First-principles data

r²SCAN+rVV10 gives Nb5Ge3(110) on a MgTe(11-20) substrate (remark: this method failed a lab check: work of separation) an interface separation energy of 1.49 J/m2. r²SCAN+rVV10 gives BAs(110) on a cubic CdS(110) substrate an interface separation energy of 0.85 J/m2, a shortest nearest-neighbour distance across the interface of 1.92 Å and an interface dipole potential step ΔV of 0.50 eV. r²SCAN+rVV10 gives AgInS2(103) on a ZrSe3(001) substrate an interface separation energy of 0.25 J/m2, a shortest nearest-neighbour distance across the interface of 2.25 Å and an interface dipole potential step ΔV of 0.99 eV. r²SCAN+rVV10 gives AlAs(110) on a SrZn2As2(10-11) substrate an interface separation energy of 0.51 J/m2, a shortest nearest-neighbour distance across the interface of 2.48 Å and an interface dipole potential step ΔV of 1.19 eV. r²SCAN+rVV10 gives CuAu(101) on Ta2O5(111) (B-type pentoxide structure) (remark: this method failed a lab check: a work of adhesion's change between two substrates) a work of interfacial separation per unit area of 0.70 J/m2, a work of adhesion Wad (at most 2γ_metal) of 0.70 J/m2 and a Young contact angle θY of 120 degrees. r²SCAN+rVV10 gives orthorhombic CaSnO3(001) on a HgCdTe2(100) [zincblende (110)] substrate an interface separation energy of 0.58 J/m2, a shortest nearest-neighbour distance across the interface of 2.20 Å and an interface dipole potential step ΔV of -0.12 eV. r²SCAN+rVV10 gives TiSi(001) on an Al2TiO5(011) substrate (remark: this method failed a lab check: work of separation) an interface separation energy of 1.11 J/m2. r²SCAN+rVV10 predicts that Ta5Si3(110) on a Cu(110) substrate has an interface separation energy of 4.29 J/m2, a shortest nearest-neighbour distance across the interface of 2.32 Å and a Φ(Ta5Si3) − Φ(Cu) of -0.43 eV. r²SCAN+rVV10 predicts that P4mm BaTiO3(100) on P63mc CdS(10-10) has an interface separation energy of 0.752 J/m2, a shortest nearest-neighbour distance across the interface of 2.22 Å and an interface dipole potential step ΔV of -0.834 eV. r²SCAN+rVV10 predicts that Sn(110) on a TiSi2(001) (Fddd) substrate has an interface separation energy of 1.65 J/m2, a shortest nearest-neighbour distance across the interface of 2.66 Å and a Φ(Sn) − Φ(TiSi2) of 0.873 eV. r²SCAN+rVV10 predicts that hexagonal NbN(10-10) on a Nb6C5(021) substrate has an interface separation energy of 2.40 J/m2, a shortest nearest-neighbour distance across the interface of 2.00 Å and a Φ(NbN) − Φ(Nb6C5) of 2.03 eV. r²SCAN+rVV10 predicts that Ccce AuSn4(010) on Fm-3m TaN(100), fit 2 has an interface separation energy of 1.38 J/m2, a shortest nearest-neighbour distance across the interface of 2.46 Å and a Φ(AuSn4) − Φ(TaN) of 1.13 eV. r²SCAN+rVV10 predicts that I4/mmm MoSi2(001) on Pm-3m LaPb3(100) has an interface separation energy of 2.26 J/m2, a shortest nearest-neighbour distance across the interface of 2.80 Å and a Φ(MoSi2) − Φ(LaPb3) of 1.35 eV. r²SCAN+rVV10 gives body-centered cubic W(100) on a BaO(100) substrate, fit 2 (remark: this method failed a lab check: work of separation) an interface separation energy of 1.50 J/m2. r²SCAN+rVV10 gives Re(0001) on a MgGa2O4(001) substrate (remark: this method failed a lab check: a work of adhesion's change between two substrates) a work of interfacial separation per unit area of 1.14 J/m2, a work of adhesion Wad (at most 2γ_metal) of 1.14 J/m2 and a Young contact angle θY of 130 degrees. r²SCAN+rVV10 predicts that NbAs(101) on a CuS(0001) substrate has an interface separation energy of 2.23 J/m2, a shortest nearest-neighbour distance across the interface of 2.35 Å and a Φ(NbAs) − Φ(CuS) of 0.76 eV.